DFT results

VMnRuZn [F-43m], Ni substituting for Ru, 1 in 8 by DFT-PBEsol (remark: doubtful) => density of states within about 0.4 eV of the Fermi level 0.728 states/eV per atom, spin polarisation near the Fermi level -58.60 %, net spin moment of the cell 13.41 μB, largest spin moment on one atom 2.350 μB
RhAg<sub>3</sub>Zn<sub>4</sub> [P4/mmm, No. 123] by DFT-r2SCAN => resistivity times mean free path along worst axis 14.8 ×10⁻¹⁶ Ω m²